Computed values

compound  space group  functional  result
HfZrN2  P4/mmm, tetragonal  PET-OMat-S (machine-learned potential)  unit-cell volume (4 atoms) 47.54 Å³; volume per atom 11.89 Å³
Ni2CuSn  Amm2, orthorhombic  PET-OMat-S (machine-learned potential)  unit cell volume 213.2 Å³; number of atoms in the cell 16; volume per atom 13.33 Å³
ReCu4In  F-43m, cubic  GAM  conventional cell volume (24 atoms) 336.0 Å³
Zr2CuSi  P21/m  r2SCAN  volume of the conventional unit cell 428.2 Å³; number of formula units Z 6
LaNi3Rh2  Cmmm, orthorhombic  HSE06  unit cell volume 181.9 Å³; number of atoms in the cell 12
Pd4Sn2Si3  Amm2, orthorhombic  PBE  unit-cell volume 363.6 Å³; number of atoms in the cell 18
InN  F-43m  r2SCAN  volume of the conventional unit cell 125.3 Å³; number of atoms in the cell 8; volume per atom 15.66 Å³
WSi  P4/nmm, tetragonal  HSE06  unit cell volume 55.59 Å³; number of atoms in the cell 4; volume per atom 13.90 Å³
CsSnFBr2  P21/m, monoclinic  r2SCAN+SOC  volume of the unit cell (10 atoms) 319.3 Å³
Ti2AlC MAX phase  P63/mmc, hexagonal  r2SCANh  unit cell volume (8 atoms) 110.2 Å³
NiIn2  I4/mmm, tetragonal  r2SCAN  unit-cell volume (12 atoms) 233.6 Å³
NbN  Fm-3m  PBE  unit-cell volume 85.80 Å³; number of formula units Z 4
Cu13MoSi3S16  P-43n, cubic  r2SCAN  cell volume V (Z = 2) 1146 Å³
monoclinic GeAs  -  r2SCAN+rVV10  volume of the unit cell (Z = 12) 566.2 Å³
β-Ga2Se3  Cc  r2SCAN+rVV10  unit-cell volume (Z = 4) 493.0 Å³
LaTiNi2  Amm2, orthorhombic  r2SCAN  cell volume (8 atoms) 144.8 Å³; volume per atom 18.10 Å³